DFT results

Ag3Sn [Fm-3m, #225] | SevenNet-l3i5 (machine-learned potential) | cell volume V (16 atoms): 314.9 Å³
TaNbSb2 [Cm, #8] | WC | volume of the conventional unit cell: 337.2 Å³ | number of formula units Z: 4
CuV2S4 [Fd-3m] | vdW-DF3-opt2 | unit cell volume (56 atoms): 929.6 Å³ | volume per atom: 16.60 Å³
TiWN2 [R-3m] | r2SCAN | unit cell volume (hexagonal axes, Z = 3): 117.8 Å³ | volume per atom: 9.820 Å³